DFT results

PBEsol run on monoclinic Cu2GeS3 in Cc finished: volume of the conventional unit cell = 430.6 Å³, number of formula units Z = 4
SOGGA run on LaAg2Ga2 in I4/mmm finished: unit cell volume = 201.4 Å³, number of atoms in the cell = 10, volume per atom = 20.14 Å³
r²SCAN run on SrCaBi2O6 in R3 finished: unit cell volume (hexagonal axes) = 457.6 Å³, number of atoms in the cell = 30
PBEsol run on SrZrAu2 in P4/mmm finished: conventional cell volume (4 atoms) = 91.08 Å³, volume per atom = 22.77 Å³
PET-MAD-S 1.6 (machine-learned potential) run on MgBe2H6 in C222 finished: unit cell volume = 199.1 Å³, number of atoms in the cell = 18
r²SCAN run on Ga2Ge7 in R-3m finished: unit-cell volume (hexagonal axes) = 1217 Å³, number of formula units Z = 6
PBEsol run on Mg2Zn2SiGeS8 in C2/m finished: volume of the conventional unit cell = 530.3 Å³, number of formula units Z = 2
PBEsol run on NaAuCl4 in P21/c finished: cell volume V = 607.8 Å³, number of atoms in the cell = 24, volume per atom = 25.32 Å³